orthorhombic Hf₃Zr₃In₂ [Pmmm] by r²SCAN → optical reflectivity R at 450 nm 54 %, optical reflectivity R at 550 nm 55 %, optical reflectivity R at 633 nm 61 %, optical reflectivity R at 650 nm 61 %